| Crystal | Space group | Method | Result |
|---|---|---|---|
| Pd3S | Cmcm | r²SCAN | compliance coefficient S11 (0 K) 8.27 1/TPa; compliance coefficient S22 (0 K) 7.11 1/TPa; compliance coefficient S33 (0 K) 20.0 1/TPa; compliance coefficient S12 (0 K) -2.24 1/TPa; compliance coefficient S13 (0 K) -5.95 1/TPa; compliance coefficient S23 (0 K) -4.67 1/TPa |
| γ-gallium monoselenide | R3m | r²SCAN+rVV10 | sum of the elastic compliance constants s11 and s12 at 0 K 8.04 1/TPa; compliance coefficient S13 (0 K) -2.58 1/TPa; compliance coefficient S33 (0 K) 33.7 1/TPa |
| Mg2Rh | I4/mmm | r²SCAN | sum of the elastic compliance constants s11 and s12 at 0 K 8.39 1/TPa; compliance coefficient S13 (0 K) -7.31 1/TPa; compliance coefficient S33 (0 K) 29.0 1/TPa |
| Nb5N6 | P63/mcm | r²SCAN | sum of the elastic compliance constants s11 and s12 at 0 K 1.70 1/TPa; compliance coefficient S13 (0 K) -0.50 1/TPa; compliance coefficient S33 (0 K) 2.16 1/TPa |
| orthorhombic MnNiSi | - | r²SCAN | compliance coefficient S11 (0 K) 7.17 1/TPa; compliance coefficient S22 (0 K) 7.69 1/TPa; compliance coefficient S33 (0 K) 4.09 1/TPa; compliance coefficient S12 (0 K) -3.62 1/TPa; compliance coefficient S13 (0 K) -0.71 1/TPa; compliance coefficient S23 (0 K) -1.74 1/TPa |
| yttrium monoaluminate (YAlO3) | Pnma | r²SCAN | compliance coefficient S11 (0 K) 4.14 1/TPa; compliance coefficient S22 (0 K) 3.81 1/TPa; compliance coefficient S33 (0 K) 3.31 1/TPa; compliance coefficient S12 (0 K) -1.25 1/TPa; compliance coefficient S13 (0 K) -0.90 1/TPa; compliance coefficient S23 (0 K) -1.01 1/TPa |
| Mg2Pt | I4/mcm | r²SCAN | sum of the elastic compliance constants s11 and s12 at 0 K 5.59 1/TPa; compliance coefficient S13 (0 K) -0.84 1/TPa; compliance coefficient S33 (0 K) 5.64 1/TPa |
| 8H-zinc monosulfide | - | r²SCAN | sum of the elastic compliance constants s11 and s12 at 0 K 6.26 1/TPa; compliance coefficient S13 (0 K) -1.89 1/TPa; compliance coefficient S33 (0 K) 8.04 1/TPa |
| Y3GaO6 | Cmc21 | r²SCAN | compliance coefficient S11 (0 K) 4.46 1/TPa; compliance coefficient S22 (0 K) 4.82 1/TPa; compliance coefficient S33 (0 K) 3.86 1/TPa; compliance coefficient S12 (0 K) -1.04 1/TPa; compliance coefficient S13 (0 K) -1.00 1/TPa; compliance coefficient S23 (0 K) -1.10 1/TPa |
| FeCo3 | P4/mmm | r²SCAN | sum of the elastic compliance constants s11 and s12 at 0 K 3.55 1/TPa; compliance coefficient S13 (0 K) -1.90 1/TPa; compliance coefficient S33 (0 K) 5.51 1/TPa |
| WC-type molybdenum monocarbide | - | r²SCAN | sum of the elastic compliance constants s11 and s12 at 0 K 1.27 1/TPa; compliance coefficient S13 (0 K) -0.23 1/TPa; compliance coefficient S33 (0 K) 1.23 1/TPa |
| chalcopyrite copper indium ditelluride | - | r²SCAN+rVV10 | sum of the elastic compliance constants s11 and s12 at 0 K 16.6 1/TPa; compliance coefficient S13 (0 K) -10.2 1/TPa; compliance coefficient S33 (0 K) 27.2 1/TPa |